compound, space group, theory, result
AlC2SnZr6, Fm-3m, DFT-PBEsol, unit cell volume (40 atoms) 728.9 Å³
CrRh3, Pm-3m, DFT (r2SCAN), unit cell volume (4 atoms) 54.23 Å³
TaNb2Sb3, Imm2, SG4, unit cell volume 494.1 Å³; number of formula units Z 4
As6LaY5, C2/m, PET-MAD-S 1.6 (machine-learned potential), unit cell volume 610.7 Å³; number of formula units Z 2